Computed values

Hf₂NiAl₃ in #166 by GGA-PBEsol → unit-cell volume (hexagonal axes) 286.2 Å³, number of formula units Z 3
BaCo₂(AsO₄)₂ in #147 by r²SCAN+U → unit-cell volume (Z = 1) 218.0 Å³
TaMo7 in P4/mmm by GGA-PBEsol → unit-cell volume 124.6 Å³, number of atoms in the cell 8
Ca₂AgTeO₆ in #1 by r²SCAN → unit-cell volume 132.6 Å³, number of atoms in the cell 10
In₃GaAl₂P₆ in #156 by r²SCAN → unit-cell volume (Z = 1) 276.4 Å³
CaHfGe2 in P21/m by r²SCAN → unit-cell volume (Z = 2) 165.3 Å³
ZrPtIn in #189 by SevenNet-0 (machine-learned potential) → unit-cell volume (Z = 3) 180.0 Å³, volume per atom 20.00 Å³
CdO in P63/mmc by PBE+D3(BJ) → unit-cell volume 73.52 Å³, number of atoms in the cell 4
CsRb₃P₂Br₁₀ in #25 by GGA-PBEsol → unit-cell volume 562.5 Å³, number of formula units Z 1
Sr₂ZrO₂Se₂ in #139 by r²SCAN → unit-cell volume 288.2 Å³, number of atoms in the cell 14
NaBiS2 in I41/amd by r²SCAN → unit-cell volume 385.7 Å³, number of atoms in the cell 16, volume per atom 24.10 Å³
MgZn3Hg2S6 in P1 by MACE-MPA-0 (machine-learned potential) → unit-cell volume (Z = 1) 272.7 Å³